Calculated properties

[HSE06 with spin–orbit coupling] Ca4BiSbO (space group I4mm, #107), p-type carriers: highest power factor over relaxation time (300 K) = 4.1 ×10¹⁰ W/(m K² s), highest power factor over relaxation time (600 K) = 12 ×10¹⁰ W/(m K² s), highest power factor over relaxation time (900 K) = 21 ×10¹⁰ W/(m K² s)
[HSE06 with spin–orbit coupling] CsLaNb2O7 (space group P4/mmm), electrons: highest power factor over relaxation time (300 K) = 7.5 ×10¹⁰ W/(m K² s), highest power factor over relaxation time (600 K) = 18 ×10¹⁰ W/(m K² s), highest power factor over relaxation time (900 K) = 28 ×10¹⁰ W/(m K² s)
[r2SCAN with spin–orbit coupling] Sr2Cu2ZrS5 (space group C2/m, #12), CB electrons (remark: The undoped crystal's own electrons and holes change the coefficient by 10 μV/K or more up to 10¹⁹ per cm³ at 600 K and up to 10²⁰ at 900 K, and the second set's often at heavier doping and lower temperature too. Those values hang on the gap, and on giving electrons and holes the same relaxation time. r2SCAN usually makes a gap too narrow. HSE06 gives these bands a gap of 0.91 eV): highest power factor over relaxation time (with a coefficient of at least 100 microvolt per K, 300 K) = 5.2 ×10¹⁰ W/(m K² s)
[r2SCAN with spin–orbit coupling] YInS2 (space group R3m, #160), p-type carriers: highest power factor over relaxation time (300 K) = 2.9 ×10¹⁰ W/(m K² s), highest power factor over relaxation time (600 K) = 7.7 ×10¹⁰ W/(m K² s), highest power factor over relaxation time (900 K) = 14 ×10¹⁰ W/(m K² s)
[r2SCAN with spin–orbit coupling] BaSi6ON8 (space group Imm2, #44), p-type carriers: highest power factor over relaxation time (300 K) = 21 ×10¹⁰ W/(m K² s), highest power factor over relaxation time (600 K) = 31 ×10¹⁰ W/(m K² s), highest power factor over relaxation time (900 K) = 34 ×10¹⁰ W/(m K² s)
[HSE06 with spin–orbit coupling] HfTi2Ni4As4 (space group Pm, #6), CB electrons: highest power factor over relaxation time (300 K) = 2.1 ×10¹⁰ W/(m K² s), highest power factor over relaxation time (600 K) = 5.2 ×10¹⁰ W/(m K² s), highest power factor over relaxation time (900 K) = 4.0 ×10¹⁰ W/(m K² s)
[HSE06 with spin–orbit coupling] La2GeI2 (space group P-3m1), electrons: highest power factor over relaxation time (300 K) = 14 ×10¹⁰ W/(m K² s), highest power factor over relaxation time (600 K) = 35 ×10¹⁰ W/(m K² s), highest power factor over relaxation time (900 K) = 54 ×10¹⁰ W/(m K² s)
[r2SCAN with spin–orbit coupling] Ag3PTe4 (space group Pmn21, #31), p-type carriers (remark: The undoped crystal's own electrons and holes change the coefficient by 10 μV/K or more up to 10¹⁸ per cm³ at 300 K, up to 10¹⁹ at 600 K and up to 10²⁰ at 900 K, and the second set's often at heavier doping and lower temperature too. Those values hang on the gap, and on giving electrons and holes the same relaxation time. r2SCAN usually makes a gap too narrow. HSE06 gives these bands a gap of 0.52 eV): highest power factor over relaxation time (with a coefficient of at least 100 microvolt per K, 600 K) = 14 ×10¹⁰ W/(m K² s)
[r2SCAN with spin–orbit coupling] Sr3P14 (space group P21/c), electrons: highest power factor over relaxation time (300 K) = 20 ×10¹⁰ W/(m K² s), highest power factor over relaxation time (600 K) = 33 ×10¹⁰ W/(m K² s), highest power factor over relaxation time (900 K) = 39 ×10¹⁰ W/(m K² s)
[HSE06 with spin–orbit coupling] lead sesquioxide (Pb2O3) (space group P21/c, #14), p-type carriers: highest power factor over relaxation time (300 K) = 12 ×10¹⁰ W/(m K² s), highest power factor over relaxation time (600 K) = 22 ×10¹⁰ W/(m K² s), highest power factor over relaxation time (900 K) = 26 ×10¹⁰ W/(m K² s)
[HSE06 with spin–orbit coupling] ordered Hg0.5Cd0.5Te (space group Pmn21, #31), CB electrons: highest power factor over relaxation time (300 K) = 0.80 ×10¹⁰ W/(m K² s), highest power factor over relaxation time (600 K) = 2.2 ×10¹⁰ W/(m K² s), highest power factor over relaxation time (900 K) = 4.2 ×10¹⁰ W/(m K² s)
[r2SCAN with spin–orbit coupling] InBF4 (space group Pnma), holes (remark: The holes are so heavy that they may hop rather than move in bands, which the calculation assumes): highest power factor over relaxation time (300 K) = 17 ×10¹⁰ W/(m K² s), highest power factor over relaxation time (600 K) = 26 ×10¹⁰ W/(m K² s), highest power factor over relaxation time (900 K) = 29 ×10¹⁰ W/(m K² s)
[HSE06 with spin–orbit coupling] PtGeSe3 (space group C2/m, #12), CB electrons: highest power factor over relaxation time (300 K) = 8.7 ×10¹⁰ W/(m K² s), highest power factor over relaxation time (600 K) = 21 ×10¹⁰ W/(m K² s), highest power factor over relaxation time (900 K) = 33 ×10¹⁰ W/(m K² s)
[r2SCAN with spin–orbit coupling] potassium nitrate phase IV (space group Pnma, #62), CB electrons (remark: The electrons are so heavy that they may hop rather than move in bands, which the calculation assumes): highest power factor over relaxation time (300 K) = 12 ×10¹⁰ W/(m K² s), highest power factor over relaxation time (600 K) = 15 ×10¹⁰ W/(m K² s), highest power factor over relaxation time (900 K) = 14 ×10¹⁰ W/(m K² s)
[r2SCAN with spin–orbit coupling] silver fluorosulfate (AgSO3F) (space group P21, #4), p-type carriers (remark: The holes are so heavy that they may hop rather than move in bands, which the calculation assumes): highest power factor over relaxation time (300 K) = 8.7 ×10¹⁰ W/(m K² s), highest power factor over relaxation time (600 K) = 10 ×10¹⁰ W/(m K² s)
[HSE06 with spin–orbit coupling] Ag2ZnGeSe4 (space group I-4), holes: highest power factor over relaxation time (300 K) = 9.4 ×10¹⁰ W/(m K² s), highest power factor over relaxation time (600 K) = 28 ×10¹⁰ W/(m K² s), highest power factor over relaxation time (900 K) = 43 ×10¹⁰ W/(m K² s)
[HSE06 with spin–orbit coupling] YbI2 (space group P-3m1), holes (remark: The holes are so heavy that they may hop rather than move in bands, which the calculation assumes): highest power factor over relaxation time (300 K) = 6.3 ×10¹⁰ W/(m K² s), highest power factor over relaxation time (600 K) = 3.6 ×10¹⁰ W/(m K² s), highest power factor over relaxation time (900 K) = 2.4 ×10¹⁰ W/(m K² s)
[r2SCAN with spin–orbit coupling] MgCdTeSe (space group I212121, #24), CB electrons: highest power factor over relaxation time (300 K) = 1.7 ×10¹⁰ W/(m K² s), highest power factor over relaxation time (600 K) = 4.6 ×10¹⁰ W/(m K² s), highest power factor over relaxation time (900 K) = 8.2 ×10¹⁰ W/(m K² s)
[r2SCAN with spin–orbit coupling] Mg2ZnTe3 (space group Cc, #9), p-type carriers: highest power factor over relaxation time (300 K) = 7.3 ×10¹⁰ W/(m K² s), highest power factor over relaxation time (600 K) = 20 ×10¹⁰ W/(m K² s), highest power factor over relaxation time (900 K) = 33 ×10¹⁰ W/(m K² s)
[HSE06 with spin–orbit coupling] CdGaSbS (space group R3m, #160), p-type carriers: highest power factor over relaxation time (with a coefficient of at least 100 microvolt per K, 900 K) = 16 ×10¹⁰ W/(m K² s)
[r2SCAN with spin–orbit coupling] CoSb2-type rhodium diphosphide, CB electrons (remark: The undoped crystal's own electrons and holes change the coefficient by 10 μV/K or more up to 10¹⁹ per cm³ at 600 K and up to 10²⁰ at 900 K, and the second set's often at heavier doping and lower temperature too. Those values, of which some even have their sign reversed, hang on the gap, and on giving electrons and holes the same relaxation time. r2SCAN usually makes a gap too narrow. HSE06 gives these bands a gap of 0.81 eV): highest power factor over relaxation time (300 K) = 9.8 ×10¹⁰ W/(m K² s), highest power factor over relaxation time (600 K) = 34 ×10¹⁰ W/(m K² s), highest power factor over relaxation time (900 K) = 58 ×10¹⁰ W/(m K² s)
[HSE06 with spin–orbit coupling] CuZn2AlSe4 (space group I-42m, #121), p-type carriers: highest power factor over relaxation time (with a coefficient of at least 100 microvolt per K, 300 K) = 8.5 ×10¹⁰ W/(m K² s)
[r2SCAN with spin–orbit coupling] NaInSi2O6 clinopyroxene, p-type carriers: highest power factor over relaxation time (300 K) = 11 ×10¹⁰ W/(m K² s), highest power factor over relaxation time (600 K) = 16 ×10¹⁰ W/(m K² s), highest power factor over relaxation time (900 K) = 18 ×10¹⁰ W/(m K² s)
[r2SCAN with spin–orbit coupling] Ag2GaAlO4 (space group I-4), holes (remark: The undoped crystal's own electrons and holes change the coefficient by 10 μV/K or more up to 10¹⁸ per cm³ at 600 K and up to 10¹⁹ at 900 K, and the second set's often at heavier doping and lower temperature too. Those values, of which some even have their sign reversed, hang on the gap, and on giving electrons and holes the same relaxation time. r2SCAN usually makes a gap too narrow. HSE06 gives these bands a gap of 1.95 eV): highest power factor over relaxation time (300 K) = 25 ×10¹⁰ W/(m K² s), highest power factor over relaxation time (600 K) = 30 ×10¹⁰ W/(m K² s), highest power factor over relaxation time (900 K) = 28 ×10¹⁰ W/(m K² s)